Calculated properties

crystal  space group  system  theory  remark  result  experimental value
GeSeS  I212121, no. 24  -  r2SCAN meta-GGA  -  rigidity modulus 15 GPa; tensile modulus 36 GPa  -
Rb2TiTeO6  R3, no. 146  calculated at 300 K  r2SCAN meta-GGA  -  cutoff frequency for 50% of the phonon heat transport in 100 nm grains 59 cm^-1; cutoff frequency for 90% of the phonon heat transport in 100 nm grains 184 cm^-1  -
FeSnWO6  C2/c  -  r2SCAN+U  -  E_f -1.92 eV atom⁻¹  -
Cd3SnSe2Te2  R3m, no. 160  -  DFT (PBEsol)  -  E_f -0.37 eV atom⁻¹  -
Sc3ZrO  R3m  -  r2SCAN meta-GGA  the magnetic order is undecided  max. atomic moment 0.33 Bohr magnetons; spontaneous magnetization 0.00 T; absolute spin polarisation at the Fermi level 0.00 %; magnetic energy difference ΔE = E_other − EFM (lowest-energy other order) -3 meV per magnetic atom  -
triclinic CaGe2O5  -  germanium-on-calcium antisite, at the chemical potential limit most favorable to the defect  r2SCAN with HSE06 band edges  further charges may be stable  defect formation energy at the valence band maximum (q = +2) -2.72 eV; defect formation energy at the valence band maximum (q = +1) -0.62 eV; defect formation energy at the valence band maximum (q = 0) 1.19 eV  -
CrZrO4  P2/c  at 300 K  r2SCAN+U  -  lattice contribution to the thermal conductivity along a within one grain of size 100 nm 7.1 W m⁻¹ K⁻¹; κL ∥ b (within one 100 nm grain) 5.1 W m⁻¹ K⁻¹; κL along c in a single 100 nm grain 7.3 W m⁻¹ K⁻¹  -
Cu2In4SbPSe4  C222, no. 21  -  DFT (PBEsol)  -  softest optical mode frequency at q = 0 (negative if unstable) 40.44 cm^-1  -
V5Ir4Pd  P4/mmm, no. 123  -  r2SCAN meta-GGA  -  mean atomic volume 13.8 Å³ per atom  -
LaIr2B2N  I4/mmm, no. 139  -  r2SCAN meta-GGA  -  ε2^inter(0.5 eV) 18; ε2^inter(0.75 eV) 14; ε2^inter(1 eV) 10; ε2^inter(1.25 eV) 11; ε2^inter(1.5 eV) 11; ε2^inter(2 eV) 13  -
GdBiO3  R-3, no. 148  -  r2SCAN meta-GGA  -  B0 75 GPa  -
rhombohedral Sb (0001) on top of trigonal La2O3 (0001)  -  -  r2SCAN+rVV10  this method failed a lab check: work of separation  interface separation energy 0.33 J/m²  -
GdY15O24  C2, no. 5  -  r2SCAN meta-GGA  -  magnetization M 0.17 Bohr magnetons per atom  -
V7Sn  I4/mmm, no. 139  -  HSE06 hybrid DFT  -  E_f -0.10 eV atom⁻¹  -
K2InCl4F  P4/mmm, no. 123  -  r2SCAN+rVV10  -  calculated smallest valence-to-conduction band separation at the same k-point 4.09 eV  -
SrCaRh2Si2  P4mm, no. 99  -  r2SCAN meta-GGA  -  unscreened Drude plasma energy 3.69 eV; lowest principal unscreened plasma frequency 3.39 eV; lowest plasmon energy ħω_pl 8.47 eV; plasmonic FOM (−Re ε/Im ε) at 633 nm 0.13; percentage of solar radiation absorbed by an opaque slab 50 %; fraction of daylight transmitted by a 10-nm-thick film 40 %  -
KSbCl6  C2/c, no. 15  -  r2SCAN+rVV10  -  hole effective mass along the a axis 9.7 m0; mh* along b 11 m0; c-axis hole effective mass 23 m0  -
ZrCu2Ni2Ga  Imm2, no. 44  -1% (001) biaxial strain  DFT (PBEsol)  -  softest optical mode frequency at q = 0 (negative if unstable) 68.41 cm^-1  -
BaCuZnGe2  I-4m2, no. 119  -  BEEF-vdW  -  mean atomic volume 21.7 Å³ per atom  -
Lu1.8Sc0.2Si2O7  C2/m, no. 12  configurationally random alloy  r2SCAN meta-GGA  -  E_mix 1.3 meV atom⁻¹; Ω (regular solution model) 0.082 eV per shared site; crystallographic density Dx 5.98 g/cm3; volume in excess of the Vegard's law prediction -0.1 %  -
C10H7Cu3I2N2S  C2/m  -  r2SCAN+rVV10  -  ratio of bulk to shear moduli (K/G) 2.35; compressional wave velocity 3.08 km s⁻¹; transverse sound velocity 1.60 km s⁻¹; Debye velocity 1.79 km s⁻¹; Debye characteristic temperature 227 K; theoretical minimum κL 0.63 W m⁻¹ K⁻¹  -
La2InTe  R-3m, no. 166  -  DFT (PBEsol)  -  E_f -0.95 eV atom⁻¹  -
Ni2GaGe  P63/mmc, no. 194  -  r2SCAN meta-GGA  -  mean atomic volume 12.8 Å³ per atom  -
Mn4Pd3Ni  P4/mmm, no. 123  -  HISS  -  magnetization M 2.42 Bohr magnetons per atom  -
TaWN2  P-6m2  -  r2SCAN meta-GGA  -  B0 379 GPa  -
AgScP2Se6  P-31c, no. 163  -  r2SCAN+rVV10  -  mean Bader basin volume V_Bader of Ag 20.0 Å³; mean Bader basin volume V_Bader of Sc 10.9 Å³; mean Bader basin volume V_Bader of P 14.8 Å³; mean Bader basin volume V_Bader of Se 30.4 Å³  -
Rb2AgCuBr4Cl2  I4/mmm  -  HSE06 hybrid DFT  -  calculated Eg 0.00 eV  -
Ba2AgIn3Ga4  P-4m2, no. 115  -  r2SCAN meta-GGA  -  ε2^inter(3 eV) 16; ε2^inter(5 eV) 5.1  -
CaSbS2Br  C2/m, no. 12  -  r2SCAN+rVV10  -  rigidity modulus 20 GPa; tensile modulus 49 GPa  -
SrZrPd2  P4/mmm, no. 123  -  PET-OMat-S (machine-learned potential)  -  softest optical mode frequency at q = 0 (negative if unstable) 60.29 cm^-1  -
α-MoSi2  I4/mmm, no. 139  -  r2SCAN meta-GGA  -  rigidity modulus 196 GPa; tensile modulus 454 GPa  shear modulus = 162.9 GPa (tetragonal, 298 K, sample density 5.966 g/cm3, about 95% dense), Young's modulus = 420 GPa
YCo4Al  F-43m, no. 216  -  r2SCAN meta-GGA  -  Y-4d N(EF) per eV per Y atom 0.28; Co-3d N(EF) per eV per Co atom 1.45; Al-3p N(EF) per eV per Al atom 0.29  -